DFT results

PbMg(CO3)2 [#148]
functional: r2SCAN shifted to the HSE06 gap
onset of direct absorption at 1 per μm: 5.95 eV
theoretical onset above band gap: 0.17 eV
onset of direct absorption at 10 per μm: 5.97 eV
direct absorption at 589 nm: 0.00 per μm
efficiency of an ideal solar cell 0.5 μm thick by direct absorption: 0.0 %

NaLiFe2Cl8 [#119]
functional: r2SCAN+U+rVV10 shifted to the HSE06 gap
onset of direct absorption at 1 per μm: 3.63 eV
theoretical onset above band gap: 0.05 eV
onset of direct absorption at 10 per μm: 3.68 eV
direct absorption at 589 nm: 0.00 per μm
efficiency of an ideal solar cell 0.5 μm thick by direct absorption: 0.8 %